Simulation summary

Task: estimate the BEEF-vdW result for In5GaAsPSb4 (Cm) (+1% uniaxial strain along [100]).
Answer: atomic volume 33.2 Å^3/atom